r²SCAN run on Ta3NbZn8 (space group P3m1) finished: bulk resistivity times mean free path along the axis where the product is largest = 33.1 ×10⁻¹⁶ Ω m²
r²SCAN run on La4Al (space group I4/m) finished: bulk resistivity times mean free path along the axis where the product is largest = 19.3 ×10⁻¹⁶ Ω m²
r²SCAN run on ZrVAs (space group I4/mmm) finished: bulk resistivity times mean free path along the axis where the product is largest = 22.3 ×10⁻¹⁶ Ω m²
r²SCAN run on TaNb6Ru (space group I4/mmm) finished: bulk resistivity times mean free path along the axis where the product is largest = 13.0 ×10⁻¹⁶ Ω m²
r²SCAN run on Cr2FePd8 (space group C2/m) finished: bulk resistivity times mean free path along the axis where the product is largest = 22.4 ×10⁻¹⁶ Ω m²
r²SCAN run on Cr4ZnGaN2 (space group P-6m2) finished: bulk resistivity times mean free path along the axis where the product is largest = 53.0 ×10⁻¹⁶ Ω m²
r²SCAN run on InGa3 (space group Cmcm) finished: bulk resistivity times mean free path along the axis where the product is largest = 12.9 ×10⁻¹⁶ Ω m²
r²SCAN run on Pd5SbSe (space group P4/mmm) finished: bulk resistivity times mean free path along the axis where the product is largest = 15.6 ×10⁻¹⁶ Ω m²
r²SCAN run on Mg5Pt6Au (space group Immm) finished: bulk resistivity times mean free path along the axis where the product is largest = 15.5 ×10⁻¹⁶ Ω m²
r2SCAN+U run on LaNiO3 (space group Pnma) finished: bulk resistivity times mean free path along the axis where the product is largest = 38.6 ×10⁻¹⁶ Ω m², spin polarization of the current = 100 %
r²SCAN run on Sc2PdGe2 (space group P4/mbm) finished: bulk resistivity times mean free path along the axis where the product is largest = 23.2 ×10⁻¹⁶ Ω m²
r2SCAN+rVV10 run on BaMo3Te3 (space group P63/m) finished: bulk resistivity times mean free path along the axis where the product is largest = 117 ×10⁻¹⁶ Ω m²
r²SCAN run on Pd2GeSi (space group P21/m) finished: bulk resistivity times mean free path along the axis where the product is largest = 19.0 ×10⁻¹⁶ Ω m²
r²SCAN run on MgAuIn (space group P-62m) finished: bulk resistivity times mean free path along the axis where the product is largest = 12.8 ×10⁻¹⁶ Ω m²
r²SCAN run on Ti6NiIn2 (space group P-62m) finished: bulk resistivity times mean free path along the axis where the product is largest = 55.3 ×10⁻¹⁶ Ω m²
r²SCAN run on CaAuAl (space group P21/m) finished: bulk resistivity times mean free path along the axis where the product is largest = 41.3 ×10⁻¹⁶ Ω m²
r²SCAN run on CaMgAu4 (space group C2/m) finished: bulk resistivity times mean free path along the axis where the product is largest = 19.0 ×10⁻¹⁶ Ω m²
r²SCAN run on LaRu2GeAs (space group I4mm) finished: bulk resistivity times mean free path along the axis where the product is largest = 25.7 ×10⁻¹⁶ Ω m²
r²SCAN run on TiP-type ZrAs finished: bulk resistivity times mean free path along the axis where the product is largest = 38.5 ×10⁻¹⁶ Ω m²
r²SCAN run on SrMg4Rh2 (space group P42/mnm) finished: bulk resistivity times mean free path along the axis where the product is largest = 18.0 ×10⁻¹⁶ Ω m²
r²SCAN run on BaRhIrGa2 (space group I-4m2) finished: bulk resistivity times mean free path along the axis where the product is largest = 43.9 ×10⁻¹⁶ Ω m²
r²SCAN run on Mg4Ag3Al (space group P4/mmm) finished: bulk resistivity times mean free path along the axis where the product is largest = 11.9 ×10⁻¹⁶ Ω m²
r²SCAN run on Ba3In2Al (space group P21/c) finished: bulk resistivity times mean free path along the axis where the product is largest = 86.2 ×10⁻¹⁶ Ω m²
r²SCAN run on Co6GaB2 (space group Immm) finished: bulk resistivity times mean free path along the axis where the product is largest = 16.4 ×10⁻¹⁶ Ω m², spin polarization of the current = 65 %